{"compound": "La6Pt5", "space_group": "C2/m", "method": "r2SCAN", "mean Bader atomic volume of lanthanum [Å^3]": 25.9, "mean Bader atomic volume of platinum [Å^3]": 33.8}
{"compound": "Ru4CuGa5", "space_group": "P4/mmm, tetragonal", "method": "r2SCAN", "mean Bader atomic volume of ruthenium [Å^3]": 16.3, "mean Bader atomic volume of copper [Å^3]": 12.5, "mean Bader atomic volume of gallium [Å^3]": 11.3}
{"compound": "RhPt", "space_group": "P4/mmm, tetragonal", "method": "r2SCAN", "mean Bader atomic volume of rhodium [Å^3]": 13.5, "mean Bader atomic volume of platinum [Å^3]": 15.5}
{"compound": "Gd5As2O10I", "space_group": "C2/m", "method": "r2SCAN", "mean Bader atomic volume of gadolinium [Å^3]": 15.0, "mean Bader atomic volume of arsenic [Å^3]": 14.3, "mean Bader atomic volume of oxygen [Å^3]": 14.0, "mean Bader atomic volume of iodine [Å^3]": 35.8}
{"compound": "Ca2Ni4ZnGe3", "space_group": "P-4m2, tetragonal", "method": "r2SCAN", "mean Bader atomic volume of calcium [Å^3]": 13.0, "mean Bader atomic volume of nickel [Å^3]": 15.6, "mean Bader atomic volume of zinc [Å^3]": 15.0, "mean Bader atomic volume of germanium [Å^3]": 19.2}
{"compound": "FrCeAgTe3", "space_group": "P21/m, monoclinic", "method": "r²SCAN+rVV10", "mean Bader atomic volume of francium [Å^3]": 44.2, "mean Bader atomic volume of silver [Å^3]": 22.5, "mean Bader atomic volume of cerium [Å^3]": 21.2, "mean Bader atomic volume of tellurium [Å^3]": 45.8}
{"compound": "BiInS2", "space_group": "P2, monoclinic", "method": "r²SCAN+rVV10", "mean Bader atomic volume of bismuth [Å^3]": 33.1, "mean Bader atomic volume of indium [Å^3]": 14.7, "mean Bader atomic volume of sulfur [Å^3]": 26.1}
{"compound": "C14H18Cl4", "space_group": "P21/c", "method": "r²SCAN+rVV10", "mean Bader atomic volume of carbon [Å^3]": 9.2, "mean Bader atomic volume of hydrogen [Å^3]": 6.2, "mean Bader atomic volume of chlorine [Å^3]": 29.9}
{"compound": "AuScO3", "space_group": "Cmmm, orthorhombic", "method": "r2SCAN", "mean Bader atomic volume of gold [Å^3]": 16.8, "mean Bader atomic volume of scandium [Å^3]": 8.7, "mean Bader atomic volume of oxygen [Å^3]": 12.9}
{"compound": "Sc3MnGa3Ge2", "space_group": "P-62m, hexagonal", "method": "r2SCAN", "mean Bader atomic volume of scandium [Å^3]": 11.7, "mean Bader atomic volume of manganese [Å^3]": 16.1, "mean Bader atomic volume of gallium [Å^3]": 18.5, "mean Bader atomic volume of germanium [Å^3]": 24.6}
{"compound": "NdPtGa", "space_group": "Pnma, orthorhombic", "method": "r2SCAN", "mean Bader atomic volume of neodymium [Å^3]": 19.2, "mean Bader atomic volume of platinum [Å^3]": 26.5, "mean Bader atomic volume of gallium [Å^3]": 16.5}
{"compound": "GaSn4Sb5", "space_group": "R3m, rhombohedral", "method": "r²SCAN+rVV10", "mean Bader atomic volume of gallium [Å^3]": 20.9, "mean Bader atomic volume of tin [Å^3]": 35.5, "mean Bader atomic volume of antimony [Å^3]": 40.7}
{"compound": "CsPuF5", "space_group": "C2/c, monoclinic", "method": "r²SCAN+U", "mean Bader atomic volume of cesium [Å^3]": 37.1, "mean Bader atomic volume of plutonium [Å^3]": 16.8, "mean Bader atomic volume of fluorine [Å^3]": 18.4}
{"compound": "Sc6MnAl2", "space_group": "P-62m", "method": "r2SCAN", "mean Bader atomic volume of scandium [Å^3]": 14.7, "mean Bader atomic volume of manganese [Å^3]": 35.7, "mean Bader atomic volume of aluminum [Å^3]": 35.6}
{"compound": "NaPuO2", "space_group": "C2/c, monoclinic", "method": "r²SCAN+U", "mean Bader atomic volume of sodium [Å^3]": 8.7, "mean Bader atomic volume of plutonium [Å^3]": 18.7, "mean Bader atomic volume of oxygen [Å^3]": 16.5}
{"compound": "Ti2Pd5Pt5", "space_group": "C2/m", "method": "r2SCAN", "mean Bader atomic volume of titanium [Å^3]": 9.0, "mean Bader atomic volume of palladium [Å^3]": 14.9, "mean Bader atomic volume of platinum [Å^3]": 17.4}